DFT (r2SCAN) run on Hf4C2S (space group R-3m) finished: V_zz at the C nucleus = 0.17 ×10²¹ V/m², η of the EFG at C = 0.00, V_zz at the S nucleus = 3.17 ×10²¹ V/m², η of the EFG at S = 0.00, absolute value of the nuclear quadrupole coupling constant of sulfur = 5.32 MHz, highest zero-field quadrupole resonance frequency of the S nuclei = 2.66 MHz
r2SCAN+rVV10 run on triclinic C₁₂H₁₅ClN₄O₃ (space group No. 2) finished: V_zz at the Cl nucleus = -2.85 ×10²¹ V/m², η of the EFG at Cl = 0.40, absolute value of the nuclear quadrupole coupling constant of chlorine = 5.63 MHz, highest zero-field quadrupole resonance frequency of the Cl nuclei = 2.89 MHz
DFT (r2SCAN) run on Na2Ba4Mo2O11 (space group Amm2) finished: V_zz at the Ba nucleus = -7.33 ×10²¹ V/m², η of the EFG at Ba = 0.75, absolute value of the nuclear quadrupole coupling constant of barium = 41.8 MHz, highest zero-field quadrupole resonance frequency of the Ba nuclei = 22.8 MHz
r2SCAN+rVV10 run on rhombohedral Ba₃SeF₃ (space group No. 148) finished: V_zz at the F nucleus = -0.73 ×10²¹ V/m², η of the EFG at F = 0.14
r2SCAN+rVV10 run on monoclinic Pr₂BC (space group No. 12) finished: V_zz at the B nucleus = -2.06 ×10²¹ V/m², η of the EFG at B = 0.08, absolute value of the nuclear quadrupole coupling constant of boron = 2.02 MHz, highest zero-field quadrupole resonance frequency of the B nuclei = 1.01 MHz, V_zz at the C nucleus = -2.34 ×10²¹ V/m², η of the EFG at C = 0.01
DFT (r2SCAN) run on monoclinic TlVPS₅ (space group No. 12) finished: V_zz at the Tl nucleus = -5.92 ×10²¹ V/m², η of the EFG at Tl = 0.44, V_zz at the V nucleus = -5.05 ×10²¹ V/m², η of the EFG at V = 0.04, absolute value of the nuclear quadrupole coupling constant of vanadium = 6.35 MHz, highest zero-field quadrupole resonance frequency of the V nuclei = 1.36 MHz
DFT (r2SCAN) run on orthorhombic Y₂CuSb (space group No. 38) finished: V_zz at the Cu nucleus = -2.04 ×10²¹ V/m², η of the EFG at Cu = 0.59, absolute value of the nuclear quadrupole coupling constant of copper = 10.9 MHz, highest zero-field quadrupole resonance frequency of the Cu nuclei = 5.75 MHz, V_zz at the Sb nucleus = -7.59 ×10²¹ V/m², η of the EFG at Sb = 0.34
DFT (r2SCAN) run on YAgGe2 (space group P4/mmm) finished: V_zz at the Y nucleus = -0.55 ×10²¹ V/m², η of the EFG at Y = 0.00, V_zz at the Ag nucleus = -0.47 ×10²¹ V/m², η of the EFG at Ag = 0.00, V_zz at the Ge nucleus = 14.5 ×10²¹ V/m², η of the EFG at Ge = 0.58
DFT (r2SCAN) run on trigonal SrMgZn₂Ge₂ (space group No. 164) finished: V_zz at the Ge nucleus = 0.06 ×10²¹ V/m², η of the EFG at Ge = 0.00, absolute value of the nuclear quadrupole coupling constant of germanium = 0.303 MHz, highest zero-field quadrupole resonance frequency of the Ge nuclei = 0.051 MHz
DFT (r2SCAN) run on orthorhombic CaGa₂ (space group No. 74) finished: V_zz at the Ca nucleus = 0.79 ×10²¹ V/m², η of the EFG at Ca = 0.11, absolute value of the nuclear quadrupole coupling constant of calcium = 0.779 MHz, highest zero-field quadrupole resonance frequency of the Ca nuclei = 0.167 MHz, V_zz at the Ga nucleus = 1.77 ×10²¹ V/m², η of the EFG at Ga = 0.78
DFT (r2SCAN) run on monoclinic Ca₈Ir₂In (space group No. 5) finished: V_zz at the In nucleus = 5.57 ×10²¹ V/m², η of the EFG at In = 0.15, absolute value of the nuclear quadrupole coupling constant of indium = 104 MHz, highest zero-field quadrupole resonance frequency of the In nuclei = 17.3 MHz
DFT (r2SCAN) run on cubic LaPd₇O₁₂ (space group No. 204) finished: V_zz at the La nucleus = 0.00 ×10²¹ V/m², V_zz at the O nucleus = -14.4 ×10²¹ V/m², η of the EFG at O = 0.68, absolute value of the nuclear quadrupole coupling constant of oxygen = 8.89 MHz, highest zero-field quadrupole resonance frequency of the O nuclei = 2.48 MHz
r2SCAN+rVV10 run on tetragonal BaIn₆Bi₂ (space group No. 123) finished: V_zz at the Ba nucleus = 5.27 ×10²¹ V/m², η of the EFG at Ba = 0.00, absolute value of the nuclear quadrupole coupling constant of barium = 30.1 MHz, highest zero-field quadrupole resonance frequency of the Ba nuclei = 15.0 MHz, V_zz at the Bi nucleus = 55.3 ×10²¹ V/m², η of the EFG at Bi = 0.00
r2SCAN+rVV10 run on monoclinic Cs₂GeH₄ (space group No. 11) finished: V_zz at the Ge nucleus = -14.6 ×10²¹ V/m², η of the EFG at Ge = 0.30, absolute value of the nuclear quadrupole coupling constant of germanium = 69.0 MHz, highest zero-field quadrupole resonance frequency of the Ge nuclei = 11.4 MHz
DFT (r2SCAN) run on cubic lead hexafluorozirconate (space group No. 225) finished: V_zz at the Pb nucleus = 0.00 ×10²¹ V/m², V_zz at the Zr nucleus = 0.00 ×10²¹ V/m², V_zz at the F nucleus = 5.07 ×10²¹ V/m², η of the EFG at F = 0.00
DFT (r2SCAN) run on monoclinic Sr₂Ac₃PaN₆ (space group No. 12) finished: V_zz at the Sr nucleus = 3.92 ×10²¹ V/m², η of the EFG at Sr = 0.02, absolute value of the nuclear quadrupole coupling constant of strontium = 28.9 MHz, highest zero-field quadrupole resonance frequency of the Sr nuclei = 4.82 MHz, V_zz at the Pa nucleus = -21.4 ×10²¹ V/m², η of the EFG at Pa = 0.94
DFT (r2SCAN) run on cubic Ba₂Sr₆Pt (space group No. 225) finished: V_zz at the Ba nucleus = 0.00 ×10²¹ V/m², V_zz at the Sr nucleus = -3.94 ×10²¹ V/m², η of the EFG at Sr = 0.00, absolute value of the nuclear quadrupole coupling constant of strontium = 29.0 MHz, highest zero-field quadrupole resonance frequency of the Sr nuclei = 4.84 MHz, V_zz at the Pt nucleus = 0.00 ×10²¹ V/m²
DFT (r2SCAN) run on tetragonal CeEuCu₄Si₄ (space group No. 123) finished: V_zz at the Eu nucleus = 2.07 ×10²¹ V/m², η of the EFG at Eu = 0.00, absolute value of the nuclear quadrupole coupling constant of europium = 45.2 MHz, highest zero-field quadrupole resonance frequency of the Eu nuclei = 13.6 MHz, V_zz at the Cu nucleus = -1.27 ×10²¹ V/m², η of the EFG at Cu = 0.49
r2SCAN+rVV10 run on triclinic C₁₃H₁₁ClN₂O₂ (space group No. 2) finished: V_zz at the Cl nucleus = 34.5 ×10²¹ V/m², η of the EFG at Cl = 0.17, absolute value of the nuclear quadrupole coupling constant of chlorine = 68.1 MHz, highest zero-field quadrupole resonance frequency of the Cl nuclei = 34.2 MHz
DFT (r2SCAN) run on tetragonal ScCo₂P₂ (space group No. 139) finished: V_zz at the Sc nucleus = -1.21 ×10²¹ V/m², η of the EFG at Sc = 0.00, absolute value of the nuclear quadrupole coupling constant of scandium = 6.46 MHz, highest zero-field quadrupole resonance frequency of the Sc nuclei = 1.38 MHz, V_zz at the Co nucleus = -1.44 ×10²¹ V/m², η of the EFG at Co = 0.40
DFT (r2SCAN) run on orthorhombic WNiRh₂ (space group No. 59) finished: V_zz at the Rh nucleus = -3.36 ×10²¹ V/m², η of the EFG at Rh = 0.08
DFT (r2SCAN) run on orthorhombic ZrMn₂CP (space group No. 63) finished: V_zz at the Zr nucleus = 9.23 ×10²¹ V/m², η of the EFG at Zr = 0.15, absolute value of the nuclear quadrupole coupling constant of zirconium = 39.3 MHz, highest zero-field quadrupole resonance frequency of the Zr nuclei = 11.7 MHz, V_zz at the Mn nucleus = -4.01 ×10²¹ V/m², η of the EFG at Mn = 0.26
DFT (r2SCAN) run on orthorhombic CaLa₂Sn₅ (space group No. 63) finished: V_zz at the Ca nucleus = 0.87 ×10²¹ V/m², η of the EFG at Ca = 0.95, absolute value of the nuclear quadrupole coupling constant of calcium = 0.863 MHz, highest zero-field quadrupole resonance frequency of the Ca nuclei = 0.167 MHz, V_zz at the La nucleus = 2.13 ×10²¹ V/m², η of the EFG at La = 0.55
r2SCAN+rVV10 run on orthorhombic RbPbPS₄ (space group No. 62) finished: V_zz at the Rb nucleus = 4.11 ×10²¹ V/m², η of the EFG at Rb = 0.45, absolute value of the nuclear quadrupole coupling constant of rubidium = 13.3 MHz, highest zero-field quadrupole resonance frequency of the Rb nuclei = 6.86 MHz, V_zz at the Pb nucleus = 15.3 ×10²¹ V/m², η of the EFG at Pb = 0.43
r2SCAN+U run on rhombohedral In₂AlCrO₆ (space group No. 146) finished: V_zz at the Al nucleus = 0.23 ×10²¹ V/m², η of the EFG at Al = 0.00, absolute value of the nuclear quadrupole coupling constant of aluminum = 0.816 MHz, highest zero-field quadrupole resonance frequency of the Al nuclei = 0.245 MHz, V_zz at the Cr nucleus = 0.02 ×10²¹ V/m², η of the EFG at Cr = 0.00
r2SCAN+rVV10 run on triclinic C₂₀H₃₀MnN₁₆O₄S₂ (space group No. 2) finished: V_zz at the Mn nucleus = -1.41 ×10²¹ V/m², η of the EFG at Mn = 0.15, absolute value of the nuclear quadrupole coupling constant of manganese = 11.2 MHz, highest zero-field quadrupole resonance frequency of the Mn nuclei = 3.35 MHz, V_zz at the S nucleus = 20.8 ×10²¹ V/m², η of the EFG at S = 0.04
DFT (r2SCAN) run on Sc2TiAuN (space group P4/mmm) finished: V_zz at the Sc nucleus = -5.89 ×10²¹ V/m², η of the EFG at Sc = 0.39, absolute value of the nuclear quadrupole coupling constant of scandium = 31.3 MHz, highest zero-field quadrupole resonance frequency of the Sc nuclei = 6.60 MHz, V_zz at the Ti nucleus = -10.1 ×10²¹ V/m², η of the EFG at Ti = 0.00
DFT (r2SCAN) run on Ca2Ir2Ga3Sn (space group Cm) finished: V_zz at the Sn nucleus = 12.5 ×10²¹ V/m², η of the EFG at Sn = 0.07
r2SCAN+U run on Ba2Cu(AsO4)2 (space group P-1) finished: V_zz at the Ba nucleus = 7.54 ×10²¹ V/m², η of the EFG at Ba = 0.93, absolute value of the nuclear quadrupole coupling constant of barium = 43.0 MHz, highest zero-field quadrupole resonance frequency of the Ba nuclei = 24.4 MHz, V_zz at the Cu nucleus = -8.04 ×10²¹ V/m², η of the EFG at Cu = 0.02
r2SCAN+U run on monoclinic Na₃ScCr₂O₆ (space group No. 12) finished: V_zz at the Sc nucleus = 2.97 ×10²¹ V/m², η of the EFG at Sc = 0.06, absolute value of the nuclear quadrupole coupling constant of scandium = 15.8 MHz, highest zero-field quadrupole resonance frequency of the Sc nuclei = 3.38 MHz, V_zz at the Cr nucleus = 0.37 ×10²¹ V/m², η of the EFG at Cr = 0.26
DFT (r2SCAN) run on orthorhombic SrZn(CN₂)₂ (space group No. 63) finished: V_zz at the Sr nucleus = -6.40 ×10²¹ V/m², η of the EFG at Sr = 0.83, absolute value of the nuclear quadrupole coupling constant of strontium = 47.2 MHz, highest zero-field quadrupole resonance frequency of the Sr nuclei = 7.41 MHz, V_zz at the Zn nucleus = -2.68 ×10²¹ V/m², η of the EFG at Zn = 0.67
DFT (r2SCAN) run on tetragonal SrZrIr₂Al (space group No. 119) finished: V_zz at the Sr nucleus = 6.02 ×10²¹ V/m², η of the EFG at Sr = 0.00, absolute value of the nuclear quadrupole coupling constant of strontium = 44.4 MHz, highest zero-field quadrupole resonance frequency of the Sr nuclei = 7.39 MHz, V_zz at the Zr nucleus = 6.89 ×10²¹ V/m², η of the EFG at Zr = 0.00